Calculations on NbSe2 in No. 194 with PBE+D3(BJ) yield a unit cell volume (Z = 4) of 245.9 Å³.

Calculations on Ca9Te2SeC9 in No. 189 with MACE-MPA-0 (machine-learned potential) yield a unit cell volume of 417.6 Å³ and a number of atoms in the cell of 21.

Calculations on Ga2Al2As3P in No. 42 with GFN1-xTB (tight binding) yield a unit cell volume of 719.1 Å³ and a number of formula units Z of 4.

Calculations on SrCaZnS3 in No. 15 with DFT (r2SCAN) yield a unit cell volume of 561.3 Å³, a number of atoms in the cell of 24 and a volume per atom of 23.39 Å³.

With r2SCAN+D3(BJ)-ATM+SOC, we obtain for Ag3TaSSe3 in R3m a unit cell volume (hexagonal axes, Z = 3) of 689.4 Å³.

Calculations on Ge2CdS2Te in P-3m1 with MACE-MPA-0 (machine-learned potential) yield a unit cell volume of 136.8 Å³ and a number of atoms in the cell of 6.

Calculations on chalcopyrite CdGeAs2 with DFT (r2SCAN) yield a unit cell volume (Z = 4) of 404.2 Å³.

With PET-OMat-S (machine-learned potential), we obtain for Ge2BiSb3Te8 in No. 8 a unit cell volume of 969.3 Å³ and a number of formula units Z of 2.

With r2SCANh, we obtain for orthorhombic CaGeO3 perovskite a unit cell volume (20 atoms) of 205.0 Å³.

With r2SCAN+rVV10, we obtain for CdSeO4 in No. 63 a unit cell volume (Z = 4) of 334.3 Å³ and a volume per atom of 13.93 Å³.

With hybrid DFT (HSE06), we obtain for Mo2W3Al in Cm a unit cell volume of 185.8 Å³ and a number of formula units Z of 2.

With DFT (r2SCAN), we obtain for KLiMgTe2 in No. 156 a unit cell volume (Z = 1) of 157.9 Å³.

Calculations on PbCd2S2Se in No. 36 with DFT-PBEsol yield a unit cell volume (Z = 4) of 681.0 Å³ and a volume per atom of 28.37 Å³.

Calculations on GaAl2B2N5 in No. 8 with DFT-PBEsol yield a unit cell volume of 172.7 Å³, a number of formula units Z of 2 and a volume per atom of 8.636 Å³.

With DFT-PBEsol, we obtain for AgPb in No. 221 a unit cell volume of 45.76 Å³, a number of atoms in the cell of 2 and a volume per atom of 22.88 Å³.

Calculations on Pb2ClF5 in No. 107 with hybrid DFT (HSE06) yield a unit cell volume of 395.0 Å³ and a number of formula units Z of 2.

Calculations on InGaPAs in No. 6 with PET-MAD-S 1.6+D3(BJ) (machine-learned potential) yield a unit cell volume of 190.2 Å³ and a number of formula units Z of 2.

With LAK, we obtain for Nb2CSb MAX phase a unit cell volume of 131.3 Å³ and a number of atoms in the cell of 8.

With r2SCAN+rVV10, we obtain for BaThSnO in P4/nmm a unit cell volume of 227.8 Å³ and a number of atoms in the cell of 8.

With DFT (r2SCAN), we obtain for SrAl5 in No. 191 a unit cell volume (6 atoms) of 124.0 Å³.

With DFT-PBEsol, we obtain for LuWN3 in C2/c a unit cell volume (40 atoms) of 581.3 Å³ and a volume per atom of 14.53 Å³.

Calculations on Sc3AuN in Pm-3m with DFT (LDA) yield a unit cell volume of 79.72 Å³ and a number of atoms in the cell of 5.

With r2SCAN+D4, we obtain for Ga9Sb7Se9 in No. 143 a unit cell volume (50 atoms) of 1483 Å³ and a volume per atom of 29.66 Å³.

With DFT-PBEsol, we obtain for BeZnSe2 in No. 156 a unit cell volume of 78.56 Å³ and a number of formula units Z of 1.